Q: What does r2SCAN give for Ti3Co13 (P-6m2) (at 4 GPa) (remark: doubtful)?
A: The lattice constant a is 5.001 Å, the length of lattice vector c is 8.264 Å, the ρ is 8.438 g/cm^3, the mean nearest-neighbour distance is 2.434 Å, the distance from titanium to the closest atom in its first coordination shell is 2.437 Å and the maximum distance from Ti to its first-shell neighbors is 2.665 Å.

Task: estimate the r2SCAN result for the (112) facet of CdCuAgSiS4 (I-4, tetragonal) (S-terminated, with AgCuCdSi beneath, from the bulk band edges).
Answer: valence band maximum below the vacuum level 6.54 eV

Q: What does HSE06 give for Al_Ga (next to 3 As and 1 P) in Ga3In5PAs7 (Pmm2, orthorhombic) (1 in 6)?
A: The theoretical largest energy gap near the Fermi level is 0.729 eV and the theoretical HOMO-LUMO energy gap ΔE_HL is 0.729 eV.

Q: What does r2SCAN give for Co17Th2 (R-3m, rhombohedral)?
A: The volume per atom is 12.9 Å³/atom.

Q: What does r2SCAN0 give for Cs2RbBa2W2O12As (P-1, triclinic)?
A: The enthalpy of formation is -2.44 eV/atom.

Task: estimate the r2SCAN result for InAu4Y5 (P4/mmm, tetragonal).
Answer: Y 4d partial density of states at the Fermi level per eV per Y atom 0.72, Au 5d partial density of states at the Fermi level per eV per Au atom 0.083, In 5s partial density of states at the Fermi level per eV per In atom 0.049 and In 5p partial density of states at the Fermi level per eV per In atom 0.34

Q: What does r2SCAN+rVV10 with HSE06 band edges give for F_Te in MgCu2GeTe4 (I-42m, tetragonal)?
A: The ZPL energy for electron capture by the +1 charge state is 0.47 eV and the classical activation energy for non-radiative electron capture by a centre of charge +1 is 0.00 eV.

Q: What does r2SCAN give for ZrSmF7 (P2_1/c, monoclinic)?
A: The average vibrational frequency of the samarium atoms is 151 cm⁻¹, the average vibrational frequency of the zirconium atoms is 248 cm⁻¹ and the average vibrational frequency of the fluorine atoms is 275 cm⁻¹.

Q: What does AK13 give for ZrGeO4 (I-4m2)?
A: The reciprocal of the direction-averaged inverse hole effective mass is 4.607 mₑ.

Q: What does optB88-vdW give for ordered Hf0.75Zr0.25S2 (R-3m, rhombohedral) (+1.2% uniaxial strain along [1-100])?
A: The electron effective mass is 0.50 mₑ.

Task: estimate the r2SCAN result for Cu2Nd4O7 (C2/m, monoclinic).
Answer: 5d orbital population per Nd atom (occupied states) 1.3, mean energy of the filled neodymium 5d states measured from the valence band edge -3.62 eV, 3d orbital population per Cu atom (occupied states) 9.6, mean energy of the filled copper 3d states measured from the valence band edge -1.61 eV, 2p orbital population per O atom (occupied states) 4.9 and mean energy of the filled oxygen 2p states measured from the valence band edge -3.28 eV

Task: estimate the r2SCAN result for the (001) facet of Co2FeMn (Pmm2, orthorhombic).
Answer: surface formation energy 2.19 J m-2

Task: estimate the r2SCAN result for GaRhMg4 (C2/c, monoclinic).
Answer: unscreened free-electron (Drude) plasma energy 3.80 eV, unscreened plasma energy (minimum over polarisation directions) 3.25 eV, lowest plasmon frequency 11.15 eV, plasmonic quality factor −ε_1/ε_2 at 633 nm 0.85, solar absorptance of an opaque sample 27 % and T_vis of a 10 nm film 24 %

Q: What does r2SCAN give for ordered Mg0.4Cd0.6S (Imm2, orthorhombic) (+2% biaxial strain in the (100) plane)?
A: The maximum distance from Cd to its first-shell neighbors is 2.575 Å and the lattice strain Δd/d_0 of the (100) planes is -1.834 %.

Task: estimate the r2SCAN result for TiHf2O6 (P4_2/mnm, tetragonal).
Answer: slope of the CB edge energy vs. temperature at T = 300 K in a fixed cell -0.10 meV/K, zero-point renormalization of the conduction band minimum at fixed lattice parameters -341 meV and fixed-lattice ΔE_CBM(300 K) -348 meV

Task: estimate the r2SCAN result for SnPb2Mg2Se5 (I4/mmm, tetragonal) (at 4 GPa).
Answer: change in cell volume -6.701 %